{"formula": "AuCu2Li", "sg": "I-4m2, no. 119", "case": "(110) biaxial strain, ε = +2.4%", "xc": "optB88-vdW", "volume per atom [A^3/atom]": 14.0}
{"formula": "AgAuTe2", "sg": "Immm", "xc": "r2SCAN+rVV10", "unscreened intraband plasma energy [eV]": 3.27, "minimum Drude plasma frequency over polarization directions [eV]": 3.14, "lowest plasmon excitation energy [eV]": 14.02, "α_s (opaque sample) [%]": 52, "visible transmittance T_vis at a film thickness of 10 nm [%]": 37, "hyperbolic window width [eV]": 0.00}
{"formula": "FeSn2F11", "sg": "Ibam, no. 72", "xc": "HSE06", "theoretical band-gap energy [eV]": 4.66}
{"formula": "Fm-3m Pt (100)/Fm-3m NdS (100) interface", "xc": "r2SCAN+rVV10", "work of separation [J/m2]": 3.39, "shortest nearest-neighbour distance across the interface [angstrom]": 3.02, "junction contact potential [eV]": 3.31}